DFT results

Within r²SCAN+U+rVV10, CrInF₄ (C2/m) is found to have a quadrupole coupling size (Cr) of 15.1 MHz and a highest NQR line (Cr) of 8.01 MHz.
SnMgDy (I4/mmm) was studied in r²SCAN+rVV10, where its shear modulus equals 43.9 GPa and its Young's modulus equals 107 GPa.
Within r²SCAN+rVV10, amorphous Ta67Hf18Si15 oxide (remark: a learned potential made the glass) is found to have a density of 6.973 g/cm³, a Young's modulus of 90.638 GPa, a mean coordination of the cations of 5.458, a mean bond length of 1.943 Å and a formation energy of -3.121 eV/atom.
amorphous Al50Y24Zr18Ba8 oxide was studied in r²SCAN+rVV10 (remark: a learned potential made the glass), where its density equals 4.377 g/cm³, its Young's modulus equals 114.785 GPa, its mean coordination of the cations equals 5.536, its mean bond length equals 2.138 Å and its formation energy equals -3.482 eV/atom.
koechlinite (MoBi₂O₆) was studied in GW (G0W0@r²SCAN), where its calculated band gap equals 3.6 eV. Experiment gives it an optical gap of 2.68 eV (powder, from absorption edge, UV-vis diffuse reflectance).
Within r²SCAN shifted to the HSE06 gap, RaSi6N8 (Imm2) is found to have a refractive index at 589 nm (along a) of 2.08, a refractive index at 589 nm (along b) of 2.10 and a refractive index at 589 nm (along c) of 2.12.
NiCo₃ (P6̄m2) was studied in r2SCAN meta-GGA, where its unscreened plasma energy of free electrons equals 6.94 eV, its least unscreened plasma energy over polarisations equals 6.55 eV, its plasmonic quality −ε1/ε2 at 633 nm equals 0.26, its sunlight absorbed by an opaque piece equals 30 %, its daylight through a 10 nm film equals 13 % and its width of hyperbolic range equals 0.00 eV.
Within r²SCAN+rVV10, UTl₂Br₆ (P1̄) is found to have a sizes of spin moments (with spin-orbit coupling, U) of 1.83 μB and a net spin moment (with spin-orbit coupling) of 1.90 μB per formula unit.
a Be₂Ge₂As₃P(001) slab (C2) was studied in r2SCAN meta-GGA, where its surface energy equals 1.0 J/m².
Within r2SCAN meta-GGA, GaCu₂TbSr₂O₇ (Ima2) (calculated at 600 K) is found to have a lattice thermal conductivity (a) of 1.4 W/(m K), a lattice thermal conductivity (b) of 2.0 W/(m K) and a lattice thermal conductivity (c) of 2.3 W/(m K).
Within HSE06 hybrid DFT, Ga₃Mg₃Si₂SbO₁₄ (P321) is found to have a calculated band gap of 4.7 eV.
Within r2SCAN meta-GGA, RuAg₂F₆ (P4/mnc) is found to have a Neel temperature of 6.6 K, a mean field temperature of 9.7 K, a Curie Weiss temperature of -18 K, a magnon bandwidth of 3.4 meV, a fastest magnon speed of 2.0 km/s and a slowest magnon speed of 1.1 km/s.
Within DD-RSH-CAM with spin-orbit coupling, Hf₂CN₄ (P3̄m1) is found to have a calculated band gap of 4.0 eV.
CrAlBiO₆ (P4₂nm) was studied in r²SCAN shifted to the HSE06 gap, where its refractive index at 589 nm (across c) equals 2.65 and its refractive index at 589 nm (along c) equals 2.78.
I4/mmm Pt2Si(112) on F-43m AlAs(110) was studied in r²SCAN+rVV10 (remark: this method failed a lab check: work of separation), where its work of separation equals 1.89 J/m².
Within r2SCAN meta-GGA, YCoC₆N₆ (P6₃/mmc) is found to have an electron Frohlich coupling of 2.65, an electron polaron binding of 118 meV, an electron polaron mass of 2.4 m_e and a mean longitudinal polar phonon of 43 meV.
Hg₂Te₂Se₃S (Cm) was studied in PET-OMat-S+D3(BJ) (machine-learned potential), where its volume equals 26 Å³ per atom.
Within r²SCAN's bands fitted to HSE06's (with spin-orbit coupling), orthorhombic BeSiN2 (Pna21) is found to have a band gap of the bands used, in HSE06 with spin-orbit coupling of 6.51 eV.
Within DFT (PBEsol), Al₂V₃HfC₂ (P3m1) is found to have a lowest optical phonon at the zone centre (negative if imaginary) of 86.08 cm⁻¹, a resistivity from phonons at 300 K (in the basal plane) of 22.95 μΩ cm, a resistivity from phonons at 300 K (along c) of 50.72 μΩ cm, an electron-phonon coupling constant λ of 0.266 and an electrons' mean free path at 300 K of 6.270 nm.
Within r2SCAN meta-GGA, Al₃Zn₂Au₈ (Cmmm) is found to have a states at the Fermi level of 0.28 per eV per atom.
Within r2SCAN meta-GGA, Pd₂NiY₈ (C2/m) is found to have a formation energy of -0.4 eV per atom.
monolayer HfS2 on ZrTe2 was studied in r²SCAN+rVV10, where its unrelaxed work of separation equals 0.233 J/m², its spacing equals 3.47 Å, its work function of the contact equals 5.033 eV and its change of vacuum level on adding the sheet equals 0.149 eV.
Within WC, CdAg₂SiS₃Te (Cm) is found to have a calculated smallest direct gap of 0.637 eV.
Ti₂VS₂Se₄ (P3m1) (keeping the TaTi₂S₂Se₄ lattice) was studied in HSE06+D3(BJ), where its magnetic moment equals 0.1 μB per atom.